Simulation summary

Formula & Symmetry & Functional & Remark & Result \\
\hline
Li2PdSb & F-43m & r²SCAN & - & unit cell volume 255.2 Å³; number of atoms in the cell 16 \\
rhombohedral W$_6$Fe$_7$ & R$\bar{3}$m, No. 166 & r²SCAN & doubtful & unit cell volume (hexagonal axes, 39 atoms) 517.3 Å³ \\
tetragonal Li$_2$CN$_2$ (dilithium cyanamide) & I4/mmm, No. 139 & LDA & - & unit cell volume (10 atoms) 110.3 Å³ \\
orthorhombic ScHf$_4$Ir$_3$Pt$_2$Sn$_2$Bi$_2$Te & Imm2, No. 44 & r²SCAN & - & unit cell volume (30 atoms) 647.7 Å³; volume per atom 21.59 Å³ \\
orthorhombic Cr$_3$CN & Cmcm, No. 63 & BEEF-vdW & - & unit cell volume (20 atoms) 177.4 Å³ \\
Tb2Ni5Au2Cu3 & Pmmm & PBE & - & unit cell volume 185.0 Å³; number of formula units Z 1; volume per atom 15.42 Å³ \\
orthorhombic NbCoB$_4$ & Cmmm, No. 65 & PBEsol & - & unit cell volume 196.1 Å³; number of atoms in the cell 24 \\
TlGaAs2 & P4/mmm & PBE & - & unit cell volume 95.69 Å³; number of formula units Z 1; volume per atom 23.92 Å³ \\
rhombohedral Y$_2$Ti$_2$Co$_{15}$ & R$\bar{3}$m, No. 166 & r²SCAN & - & unit cell volume (hexagonal axes) 742.7 Å³; number of atoms in the cell 57; volume per atom 13.03 Å³ \\
Al2PAs & R3m & MACE-MPA-0 (machine-learned potential) & - & unit cell volume (hexagonal axes, 12 atoms) 263.2 Å³ \\
monoclinic SnZrBr$_6$ & C2/m, No. 12 & PET-OMat-S+D3(BJ) (machine-learned potential) & - & unit cell volume (16 atoms) 526.8 Å³ \\
Y2Co2O3S3 & P-4m2 & CHGNet 0.3.0 (machine-learned potential) & - & unit cell volume (Z = 1) 162.9 Å³ \\